## Co2CrTi3(PO4)6 (R3)
r2SCAN+U shifted to the HSE06 gap results
long-wavelength limit of the optical refractive index n∞: 1.89
ion-clamped dielectric constant: 3.56
n(589 nm): 1.78
long-wavelength birefringence: 0.204
birefringence (λ = 589 nm): 0.186
direct absorption onset at α = 1 μm⁻¹: 1.46 eV

## Sr4CoNbO8 (Cmmm), T/K = 600
r2SCAN+U results
median free path ℓ of the phonons that carry heat: 23 nm
median velocity of the phonons responsible for heat conduction: 3.4 km/s
median lifetime of heat-carrying phonons: 5.0 ps

## ZrSiSb2 (Pm)
DFT-r2SCAN results
mean Zr Bader volume: 15.3 Å3
mean Si Bader volume: 18.7 Å3
mean Sb Bader volume: 27.9 Å3

## Ba3Os4O12 (Im-3m)
DFT-r2SCAN results
bulk modulus B0: 201 GPa

## Mg4Pd5Au (P4/mmm)
DFT-r2SCAN results
DOS at EF: 0.29 per eV per atom

## BaAg2RuF8 (P2/m)
r2SCAN and HSE06 results
ion-clamped dielectric constant: 2.72
ionic dielectric constant: 5.46
real part of the refractive index: 1.65
Δn: 0.064
below-bandgap Fresnel reflectance: 0.060
αel: 16.4 Å³ per formula unit

## KMg4Sb3 (P4/mmm), Ag substitutional on Mg, 1 of 16 replaced
DFT-r2SCAN results
remark: doubtful
total spin magnetic moment of the cell: 0.250 μ_B
maximum spin magnetic moment on a single atom: 0.059 μ_B

## SrRhBi2 (P4/nmm)
r2SCAN+rVV10 results
average QTAIM charge of Sr: 1.37 e
average QTAIM charge of Rh: -0.63 e
average QTAIM charge of Bi: -0.37 e

## BaMg7Al5 (Cm), neutral interstitial Al, 26-site supercell, all Δμ = 0 relative to the elemental phases
DFT-r2SCAN results
E_form: 1.37 eV

## Ti4FeRu (Amm2)
DFT-r2SCAN results
ρλ product along the least favorable axis: 35.7 ×10⁻¹⁶ Ω m²

## W2MoVSe8 (Pmm2)
DFT (LDA) results
density of states N(E) averaged over approximately EF ± 0.4 eV: 0.365 states/eV per atom

## RbPbTaO4 (P21/m)
DFT-r2SCAN results
minimum tantalum–oxygen bond distance d_min: 1.81 Å
minimum lead–oxygen bond distance d_min: 2.23 Å
minimum rubidium–oxygen bond distance d_min: 2.79 Å

## SnPbGe2 (Cc)
DFT-r2SCAN results
formation energy per atom: 0.15 eV atom⁻¹

## glassy Si22.1Al18.1O37.1N22.7
DFT-r2SCAN results
remark: a learned potential made the glass
total dielectric constant (electronic + ionic): 7.917

## La4YBi5 (I4/m)
r2SCAN+rVV10 results
electric field gradient Vzz at La: 1.20 ×10²¹ V/m²
EFG asymmetry parameter η at the La site: 0.03
La quadrupolar coupling constant CQ (absolute value): 5.96 MHz
maximum lanthanum nuclear quadrupole resonance (NQR) frequency: 1.28 MHz
electric field gradient Vzz at Y: 1.96 ×10²¹ V/m²
EFG asymmetry parameter η at the Y site: 0.00

## ordered Ta0.625Nb0.375 (P4/mmm)
DFT-r2SCAN results
spectral position of the reflectivity minimum: 570 nm
R at the reflectance dip: 41 %

## GeSe2 (P41212)
DFT (LDA) results
remark: without LO-TO splitting
ω_max(Γ): 290 cm-1

## single-layer BiOBr on a Ti3C2Cl2 electrode
r2SCAN+rVV10 with HSE06 band edges results
remark: this method failed a lab check: a barrier's change between two contacts, against spectra
Schottky barrier Φp: 3.23 eV

## CuAuAl2S4 (I-42m)
DFT-r2SCAN results
energy offset between the first and second valence bands: 0.00 eV

## Hf(10-11) [P63/mmc]/CdAs2(110) [I4122]
r2SCAN+rVV10 results
closest atomic contact across the interface: 2.58 Å
interfacial dipole energy: 0.33 eV

## CaIrO3-type MgSiO3, +1.2% uniaxial deformation along [100]
DFT-r2SCAN results
CBM effective mass: 0.39 m_0

## Sr2MnCu3As4 (P-4m2)
DFT-r2SCAN results
ωp: 4.28 eV
rms electron group velocity at EF: 9.73 ×10⁵ m/s
λ × ρ0: 29.0 ×10⁻¹⁶ Ω m²
minimum plasma energy ħω_p: 0.35 eV
ωp,max: 5.23 eV
ρ × λ (best axis): 19.4 ×10⁻¹⁶ Ω m²

## RbCrS2 (R3m)
DFT-PBEsol results
hole eff. mass (directional harmonic avg.): 1.667 m_0
VRH shear modulus G: 35.02 GPa
Hill-averaged Young's modulus: 87.96 GPa
elastic stiffness coefficient c11: 108.4 GPa
elastic stiffness coefficient c12: 38.10 GPa
elastic stiffness coefficient c13: 32.75 GPa

## KCu2RuBr8 (P-1)
r2SCAN+rVV10 results
me* (DOS): 4.8 m_0
effective DOS Nc (T = 300 K): 2.7e+20 per cm³
ΔE to next CB (same spin): 0.05 eV
effective mass of holes: 2.6 m_0
density of states effective mass of holes: 3.2 m_0
effective density of states in the valence band at 300 K: 1.5e+20 per cm³

## Ba2NF (Fd-3m)
DFT-r2SCAN results
electric field gradient Vzz at Ba: 5.58 ×10²¹ V/m²
EFG asymmetry parameter η at the Ba site: 0.00
Ba quadrupolar coupling constant CQ (absolute value): 31.8 MHz
maximum barium nuclear quadrupole resonance (NQR) frequency: 15.9 MHz
electric field gradient Vzz at N: -0.25 ×10²¹ V/m²
EFG asymmetry parameter η at the N site: 0.00

## SbSCl (Pnma)
r2SCAN+rVV10 shifted to the HSE06 gap results
long-wavelength limit of the optical refractive index n∞: 2.69
ion-clamped dielectric constant: 7.22
n(589 nm): 2.92
long-wavelength birefringence: 0.353
birefringence (λ = 589 nm): 0.450
direct absorption onset at α = 1 μm⁻¹: 2.73 eV

## ScZr6In (P4/mmm), (101) surface, ending in 2 Zr over ZrIn
DFT-r2SCAN results
workfunction: 3.29 eV

## glassy Ta2O5, Pd substitutional on Ta
DFT-HSE06 results
remark: this method missed its lab check; a learned potential made the glass; only 2 of 6 sites gave a value
σ of the vertical level E − EV over sites, q = -3 → -4: 0.14 eV

## C6H16O4SSn (P-1), conduction electrons
HSE06 + SOC results
thermoelectric power (TEP) at 900 K with doping of 1e+18 per cubic centimetre: -615 uV/K
thermoelectric power (TEP) at 900 K with doping of 1e+19 per cubic centimetre: -417 uV/K
thermoelectric power (TEP) at 900 K with doping of 1e+20 per cubic centimetre: -224 uV/K
thermoelectric power (TEP) at 900 K with doping of 1e+21 per cubic centimetre: -51 uV/K

## Pt2AuGa4 (C2/m)
DFT-r2SCAN results
width of the hyperbolic frequency range: 0.00 eV
mean imaginary part of the interband dielectric function from 800 to 2500 nm: 33

## Ga2O3 (Pbcn)
DFT-r2SCAN results
wavenumber of the lowest-lying optical phonon at the Brillouin zone centre (negative if imaginary): 139.1 cm-1
average high-frequency dielectric constant: 4.207
polarization-averaged long-wavelength refractive index: 2.051
lab value: Ga2O3 (C2/m): refractive index = 1.93; Ga2O3 (β, C2/m): electronic permittivity = 3.57

## Ti2TaNi2Al5 (P4/mbm)
DFT-r2SCAN results
ωp: 2.65 eV
rms electron group velocity at EF: 2.44 ×10⁵ m/s
λ × ρ0: 18.4 ×10⁻¹⁶ Ω m²
minimum plasma energy ħω_p: 2.60 eV
ωp,max: 2.76 eV
ρ × λ (best axis): 17.2 ×10⁻¹⁶ Ω m²